DFT results

r2SCAN+rVV10 shifted to the HSE06 gap predicts that chloraluminite (AlCl₃·6H₂O) has a threshold energy for direct absorption of 1 per micrometer of 6.88 eV, a calculated absorption threshold measured from the band-gap energy of 0.22 eV, a threshold energy for direct absorption of 10 per micrometer of 7.81 eV, a direct contribution to the absorption coefficient at 589 nm of 0.00 per μm and an ideal solar cell efficiency for a 0.5 μm thick absorber with direct absorption only of 0.0 %.

r2SCAN+rVV10 shifted to the HSE06 gap predicts that C₉H₉N₃O₅ [P1̄] has a threshold energy for direct absorption of 1 per micrometer of 3.34 eV, a calculated absorption threshold measured from the band-gap energy of 0.10 eV, a direct contribution to the absorption coefficient at 589 nm of 0.00 per μm and an ideal solar cell efficiency for a 0.5 μm thick absorber with direct absorption only of 2.1 %.

r2SCAN+rVV10 shifted to the HSE06 gap predicts that GaOCl [Pmmn] has a threshold energy for direct absorption of 1 per micrometer of 5.62 eV, a calculated absorption threshold measured from the band-gap energy of 0.27 eV, a threshold energy for direct absorption of 10 per micrometer of 6.14 eV, a direct contribution to the absorption coefficient at 589 nm of 0.00 per μm and an ideal solar cell efficiency for a 0.5 μm thick absorber with direct absorption only of 0.0 %.

r2SCAN shifted to the HSE06 gap gives F₃Ge [R3̄] a threshold energy for direct absorption of 1 per micrometer of 5.95 eV, a calculated absorption threshold measured from the band-gap energy of 0.18 eV, a threshold energy for direct absorption of 10 per micrometer of 6.09 eV, a direct contribution to the absorption coefficient at 589 nm of 0.00 per μm and an ideal solar cell efficiency for a 0.5 μm thick absorber with direct absorption only of 0.0 %.

r2SCAN+U+rVV10 shifted to the HSE06 gap gives BrCl₃MnTl₂ [Immm] a threshold energy for direct absorption of 1 per micrometer of 4.53 eV, a calculated absorption threshold measured from the band-gap energy of 0.33 eV, a threshold energy for direct absorption of 10 per micrometer of 4.93 eV, a direct contribution to the absorption coefficient at 589 nm of 0.00 per μm and an ideal solar cell efficiency for a 0.5 μm thick absorber with direct absorption only of 0.0 %.

r2SCAN shifted to the HSE06 gap predicts that O₉S₃Sr [P2₁] has a threshold energy for direct absorption of 1 per micrometer of 5.09 eV, a calculated absorption threshold measured from the band-gap energy of 0.07 eV, a threshold energy for direct absorption of 10 per micrometer of 5.10 eV, a direct contribution to the absorption coefficient at 589 nm of 0.00 per μm and an ideal solar cell efficiency for a 0.5 μm thick absorber with direct absorption only of 0.0 %.

r2SCAN shifted to the HSE06 gap predicts that Sr2PrCu2GaO7 [Ima2] (remark: 4f levels left out) has a threshold energy for direct absorption of 1 per micrometer of 3.22 eV, a calculated absorption threshold measured from the band-gap energy of 0.54 eV, a threshold energy for direct absorption of 10 per micrometer of 3.45 eV, a direct contribution to the absorption coefficient at 589 nm of 0.00 per μm and an ideal solar cell efficiency for a 0.5 μm thick absorber with direct absorption only of 2.2 %.

r2SCAN shifted to the HSE06 gap gives BF₅Na₂ [I4₁/amd] a threshold energy for direct absorption of 1 per micrometer of 8.71 eV, a calculated absorption threshold measured from the band-gap energy of 0.04 eV, a threshold energy for direct absorption of 10 per micrometer of 11.12 eV, a direct contribution to the absorption coefficient at 589 nm of 0.00 per μm and an ideal solar cell efficiency for a 0.5 μm thick absorber with direct absorption only of 0.0 %.

r2SCAN+U shifted to the HSE06 gap predicts that CoGe₂MgO₆ [P1̄] has a threshold energy for direct absorption of 1 per micrometer of 4.23 eV, a calculated absorption threshold measured from the band-gap energy of 0.97 eV, a threshold energy for direct absorption of 10 per micrometer of 5.15 eV, a direct contribution to the absorption coefficient at 589 nm of 0.00 per μm and an ideal solar cell efficiency for a 0.5 μm thick absorber with direct absorption only of 0.2 %.

r2SCAN+rVV10 shifted to the HSE06 gap gives CdCsCuS₂ [Cmme] a threshold energy for direct absorption of 1 per micrometer of 3.71 eV, a calculated absorption threshold measured from the band-gap energy of 0.48 eV, a threshold energy for direct absorption of 10 per micrometer of 4.24 eV, a direct contribution to the absorption coefficient at 589 nm of 0.00 per μm and an ideal solar cell efficiency for a 0.5 μm thick absorber with direct absorption only of 0.6 %.

r2SCAN+rVV10 shifted to the HSE06 gap gives α-C₂H₂O₄ a threshold energy for direct absorption of 1 per micrometer of 5.02 eV, a calculated absorption threshold measured from the band-gap energy of 0.06 eV, a threshold energy for direct absorption of 10 per micrometer of 5.63 eV, a direct contribution to the absorption coefficient at 589 nm of 0.00 per μm and an ideal solar cell efficiency for a 0.5 μm thick absorber with direct absorption only of 0.0 %.

r2SCAN shifted to the HSE06 gap gives K₂NaO₄Pa [P2/m] a threshold energy for direct absorption of 1 per micrometer of 5.82 eV, a calculated absorption threshold measured from the band-gap energy of 0.78 eV, a threshold energy for direct absorption of 10 per micrometer of 6.20 eV, a direct contribution to the absorption coefficient at 589 nm of 0.00 per μm and an ideal solar cell efficiency for a 0.5 μm thick absorber with direct absorption only of 0.0 %.

r2SCAN+rVV10 shifted to the HSE06 gap gives Br₇RbSr₃ [C2/m] a threshold energy for direct absorption of 1 per micrometer of 5.45 eV, a calculated absorption threshold measured from the band-gap energy of 0.32 eV, a threshold energy for direct absorption of 10 per micrometer of 6.26 eV, a direct contribution to the absorption coefficient at 589 nm of 0.00 per μm and an ideal solar cell efficiency for a 0.5 μm thick absorber with direct absorption only of 0.0 %.

r2SCAN shifted to the HSE06 gap gives Cu₂FO₄P [C2/c] a threshold energy for direct absorption of 1 per micrometer of 3.97 eV, a calculated absorption threshold measured from the band-gap energy of 0.01 eV, a threshold energy for direct absorption of 10 per micrometer of 4.16 eV, a direct contribution to the absorption coefficient at 589 nm of 0.00 per μm and an ideal solar cell efficiency for a 0.5 μm thick absorber with direct absorption only of 0.0 %.

r2SCAN shifted to the HSE06 gap gives CaGa₂S₄ [P2₁/c] a threshold energy for direct absorption of 1 per micrometer of 4.07 eV, a calculated absorption threshold measured from the band-gap energy of 0.53 eV, a threshold energy for direct absorption of 10 per micrometer of 4.58 eV, a direct contribution to the absorption coefficient at 589 nm of 0.00 per μm and an ideal solar cell efficiency for a 0.5 μm thick absorber with direct absorption only of 0.1 %.

r2SCAN shifted to the HSE06 gap gives K4CrO4(NO3)2 [P21/c] a threshold energy for direct absorption of 1 per micrometer of 4.78 eV, a calculated absorption threshold measured from the band-gap energy of 0.05 eV, a threshold energy for direct absorption of 10 per micrometer of 4.97 eV, a direct contribution to the absorption coefficient at 589 nm of 0.00 per μm and an ideal solar cell efficiency for a 0.5 μm thick absorber with direct absorption only of 0.0 %.